First-principles data

rubidium cadmium titanium oxide (Rb2CdTiO4) (space group No. 82), fixed K2CdTiO4 cell | DFT-r2SCAN | computed band gap 3.80 eV
Rb2AlH5 (space group Pnma) | DFT-r2SCAN | shear modulus 16 GPa | Young's modulus 39 GPa
CaO2 (001) [I4/mmm] grown on ZrO2 (100) [Pca2_1] | r2SCAN+rVV10 | work of separation 0.85 J/m² | shortest distance across 2.16 Å | interface dipole -1.35 eV
BaSe3 (001) [P-42_1m] grown on CsH (100) [Fm-3m] | r2SCAN+rVV10 | work of separation 0.58 J/m² | shortest distance across 1.48 Å | interface dipole 2.16 eV
lanthanum magnesium iridium antimonide (La2MgIr4Sb3) (space group No. 115) | DFT-r2SCAN | states at Fermi level with spin-orbit coupling 0.43 per eV per atom
PSF3 (space group No. 31) | optPBE-vdW | volume 18.7 Å³ per atom
copper vanadium oxide (CuV2O6) (space group No. 2) | r2SCAN+U (remark: the magnetic order is undecided) | net moment 0.11 μB per atom
ordered RuI1.5Br1.5 (space group No. 6) | r2SCAN+rVV10 | mean Bader basin volume (Ru) 14.8 Å³ | mean Bader basin volume (I) 38.2 Å³ | mean Bader basin volume (Br) 31.4 Å³
Pb4SeCl6 (space group No. 8) | r2SCAN shifted to the HSE06 gap with spin–orbit coupling | refractive index at long wavelengths 2.46 | electronic permittivity 6.06 | refractive index at 589 nm 2.69 | birefringence at long wavelengths 0.057 | birefringence at 589 nm 0.084 | onset of direct absorption at 1 per μm 2.46 eV
Ag4GeP10 (space group No. 160) | DFT-r2SCAN | rms displacement along one axis at 298 K (Ag) 0.112 Å | rms displacement along one axis at 298 K (Ge) 0.102 Å | rms displacement along one axis at 298 K (P) 0.091 Å
WTeO6 (space group No. 148), free carriers (electrons) | r2SCAN with spin–orbit coupling | highest power factor over relaxation time (300 K) 10 ×10¹⁰ W/(m K² s) | highest power factor over relaxation time (600 K) 27 ×10¹⁰ W/(m K² s) | highest power factor over relaxation time (900 K) 46 ×10¹⁰ W/(m K² s)
hexagonal elpasolite Cs2NaAlF6 (space group No. 166), free carriers (electrons) | r2SCAN with spin–orbit coupling | highest power factor over relaxation time (300 K) 2.8 ×10¹⁰ W/(m K² s) | highest power factor over relaxation time (600 K) 7.8 ×10¹⁰ W/(m K² s) | highest power factor over relaxation time (900 K) 14 ×10¹⁰ W/(m K² s)
Ba-Rh-In compound Ba2Rh2In (space group No. 71) | DFT-r2SCAN | reflectance (450 nm) 52 % | reflectance (550 nm) 48 % | reflectance (633 nm) 49 % | reflectance (650 nm) 49 %
La3Sc2 (space group R-3m) | DFT-r2SCAN | field gradient Vzz (Sc) 1.93 ×10²¹ V/m² | field gradient's asymmetry (Sc) 0.02 | quadrupole coupling size (Sc) 10.3 MHz | highest NQR line (Sc) 2.20 MHz
TaOI2 (space group No. 12), N dopant on an O site, chemical potentials set by the host's decomposition products | r2SCAN+rVV10 with HSE06 band edges | formation energy with Fermi level at valence band top (charge 0) 2.65 eV | formation energy with Fermi level at valence band top (charge -1) 3.24 eV
yttrium cobalt silicide (YCo6Si6) (space group No. 191) | DFT-r2SCAN | reflectance (450 nm) 47 % | reflectance (550 nm) 32 % | reflectance (633 nm) 42 % | reflectance (650 nm) 46 %
gallium chromium fluoride (GaCrF4) (space group No. 15) | r2SCAN+U | quadrupole coupling size (Cr) 11.8 MHz | highest NQR line (Cr) 5.93 MHz
Cs2K2Zn4SbP3 (space group No. 8) | DFT-r2SCAN (remark: doubtful) | mean electron mass 0.44 electron masses
indium gallium zinc oxide (InGaZnO4) (space group No. 10), Al dopant on a Zn site complexed with a N dopant on an O site, long-range-ordered alloy | DFT-HSE06 (remark: Al_Zn–N_O(+5) has rearranged away from the named sites; Al_Zn–N_O(+5) may not be converged; the host may rearrange around Al_Zn–N_O(+5); shallow levels aren't counted) | highest stable charge 5 e
Sc-Ir-Ag compound Sc5IrAg4 (space group No. 123) | DFT-r2SCAN | plasma frequency 4.77 eV | rms Fermi velocity 4.88 ×10⁵ m/s | resistivity times mean free path 11.1 ×10⁻¹⁶ Ω m² | lowest plasma frequency 4.22 eV | highest plasma frequency 5.02 eV | resistivity times mean free path along best axis 10.2 ×10⁻¹⁶ Ω m²
AgVO2(SeO3) (space group No. 57) | DFT-r2SCAN | field gradient Vzz (Ag) -5.43 ×10²¹ V/m² | field gradient's asymmetry (Ag) 0.97 | field gradient Vzz (V) 2.82 ×10²¹ V/m² | field gradient's asymmetry (V) 0.12 | quadrupole coupling size (V) 3.54 MHz | highest NQR line (V) 0.758 MHz
Pd2RhO4 (space group C2/m) | DFT-r2SCAN | field gradient Vzz (Rh) 2.31 ×10²¹ V/m² | field gradient's asymmetry (Rh) 0.80
chromium boride (Cr3B4) (space group No. 71) | r2SCANh (remark: in its own antiferromagnetic order) | net moment 0.00 μB per atom
BaPd2Al (space group R-3m), neutral Ba vacancy, 52-atom cell, from the pure elements | DFT-r2SCAN | defect formation energy 2.97 eV